Formula	Symmetry	Case	Functional	Remark	Result
HfBe₂	P6/mmm	-	r2SCAN, for the best-conducting or the mean polarisation	above a zero of ε1 at 1.20 eV that is too damped to count	lowest plasmon energy (best-conducting or mean polarization) 18.21 eV
Sn₃GeS₂Se₆	P3m1	+2.4% [11̄00] uniaxial strain	HSE12	-	calculated band gap Eg 0.79 eV
Tm2Te5	Cmcm	-	r2SCAN+rVV10	-	L* value 68; CIELAB red-green coordinate a* 20; b* value 11; metric chroma C*ab 23
NaIrF₆	C2/m	-	r²SCAN	-	electric field gradient Vzz at Na -0.31 ×10²¹ V/m²; asymmetry parameter of the electric field gradient at Na 0.70; absolute value of eQV_zz/h at the sodium nucleus 0.790 MHz; maximum sodium nuclear quadrupole resonance (NQR) frequency 0.426 MHz
LaPt₅	P6/mmm	-	PBEsol + SOC	-	⟨v_F²⟩^(1/2) 0.41 ×10⁶ m/s; Allen–Dynes logarithmically averaged phonon energy 10 meV; coupling-weighted RMS phonon energy 12 meV; λ⟨(ħω)²⟩ 66 meV²; median phonon energy weighted by α²F(ω)/ω 9.7 meV; phonon cutoff energy 30 meV
Tl₂Ge₂O₇ (201̄) surface	C2/m	-	r²SCAN	-	surface energy σ 0.86 J/m²
Fr₂NpO₃	Cmc2₁	-	r2SCAN+rVV10	-	effective mass of electrons along the crystallographic c axis 2.5 m_e
CaCuGa	C2/m	-	r²SCAN	-	bulk modulus K 60 GPa
Ce2PtGa	Amm2	-	r²SCAN	-	enthalpy of formation -0.87 eV/atom
davemaoite (monocalcium silicate)	Pm3̄m	-	DD-RSH-CAM	-	calculated band gap Eg 7.40 eV
NaCrHf2F11	P-1	-	r2SCAN+U	-	absolute value of eQV_zz/h at the chromium nucleus 26.0 MHz; maximum chromium nuclear quadrupole resonance (NQR) frequency 13.1 MHz; electric field gradient Vzz at Hf 18.7 ×10²¹ V/m²; asymmetry parameter of the electric field gradient at Hf 0.30; absolute value of eQV_zz/h at the hafnium nucleus 1520 MHz; maximum hafnium nuclear quadrupole resonance (NQR) frequency 323 MHz
La₂Ni₃Zn₂	C2/m	-	r²SCAN	-	ħω_p (intraband, unscreened) 3.35 eV; lowest bare plasma energy over all polarisations 2.86 eV; lowest volume plasmon energy Ep 12.63 eV; −Re(ε)/Im(ε) at a wavelength of 633 nm 0.11; percentage of solar radiation absorbed by an opaque slab 40 %; visible light transmittance of a 10 nm film 21 %
CsK₂PuO₅	Immm	-	r2SCAN+U	-	Cs 5p orbital occupancy per atom 5.9; barycentre of the filled part of the Cs 5p band referenced to the valence band edge Ev -7.05 eV; K 3p orbital occupancy per atom 6.0; barycentre of the filled part of the K 3p band referenced to the valence band edge Ev -12.19 eV; Pu 6d orbital occupancy per atom 1.7; barycentre of the filled part of the Pu 6d band referenced to the valence band edge Ev -3.01 eV
RbBeF₃	P2₁2₁2₁	-	r²SCAN	-	Raman shift of the strongest line 456 cm^-1; area percentage of the strongest Raman peak 39; Raman efficiency of the strongest peak 4.8 ×10⁻⁹ per cm per sr; total Raman efficiency S_tot 12 ×10⁻⁹ per cm per sr; mean optical dielectric constant 1.85
MgZnSb2	P212121	-	r2SCAN+rVV10	-	enthalpy of formation -0.19 eV/atom
ScMgPdGa	F4̄3m	Mg 2p3/2 core level	HSE06	-	XPS binding energy referenced to EF 49.17 eV